First-principles data

GeO2-doped SiO2 glass (5 mol% GeO2)
functional: r2SCAN+rVV10
remark: a learned potential made the glass; the cells have voids; this method failed its lab check; its conductivities tend to be low
thermal conductivity at 300 K from Allen-Feldman theory: 0.910 W m⁻¹ K⁻¹
thermal diffusivity at 300 K: 0.572 mm²/s

MnCu4Al5 in P4/mmm, -2.25% biaxial strain in the (100) plane, other dimensions held
functional: PBEsol+DMFT
calculated energy band gap: 0.0 eV

Sc2CoPtC in P4/mmm
functional: r2SCAN meta-GGA
site-resolved magnetic moment (Co): 1.31 μB
site-resolved magnetic moment (Pt): 0.14 μB
site-resolved magnetic moment (C): 0.04 μB

Hf2ZrFe4Si4 in Immm
functional: r2SCAN meta-GGA
electronic density of states N(E_F) with SO coupling: 0.44 per eV per atom
atomisation energy per atom including spin-orbit effects: 5.57 eV/atom